{"formula": "CaIn", "sg": "Pm-3m", "case": "(111) surface, ending in half a plane of In over Ca", "xc": "r²SCAN", "work function [eV]": 3.44}
{"formula": "SrRuO3", "sg": "R-3c", "case": "(01-12)-oriented surface, SrO-terminated, with O beneath", "experiment": "SrRuO3 (perovskite, Pnma): work function 5.2 eV", "xc": "r²SCAN", "work function [eV]": 2.06}
{"formula": "L21 Co2ZrAl", "case": "(221)-oriented surface", "xc": "r²SCAN", "work function [eV]": 3.58}
{"formula": "LaRu3B2", "sg": "P6/mmm", "case": "(11-21) surface, ending in half a plane of Ru over LaRu2B2", "xc": "r²SCAN", "work function [eV]": 3.44}
{"formula": "BaCu2Sb2", "sg": "I4/mmm", "case": "(116) surface, ending in CuSb2 over Ba3Cu4Sb2", "xc": "r²SCAN", "work function [eV]": 3.75}
{"formula": "TaCoB2", "sg": "Pnma", "case": "(001) surface, no spin", "xc": "r²SCAN", "work function [eV]": 4.81}
{"formula": "YHfN2", "sg": "Fd-3m", "case": "(100)-oriented surface", "xc": "r²SCAN", "work function [eV]": 1.63}
{"formula": "CaZn5", "sg": "P6/mmm", "case": "(0001)-oriented surface, terminated by 3 Zn, with CaZn2 beneath", "xc": "r²SCAN", "work function [eV]": 4.68}
{"formula": "NiBi", "sg": "Cmcm", "case": "(100)-oriented surface, thickness t = 5.5 Å", "xc": "HSE03+SOC", "work function [eV]": 4.05}
{"formula": "YPd2Sb", "sg": "P63/mmc", "case": "(10-10)-oriented surface, thickness t = 11.7 Å", "xc": "optB88-vdW", "work function [eV]": 3.46}
{"formula": "YFe4Si", "sg": "Cmmm", "case": "(001)-oriented surface, Fe2Si-terminated, with YFe2 beneath", "xc": "r²SCAN", "work function [eV]": 4.38}
{"formula": "UCuGa", "sg": "P63/mmc", "case": "(10-10) surface, 7.9 Å film", "xc": "LDA", "work function [eV]": 4.79}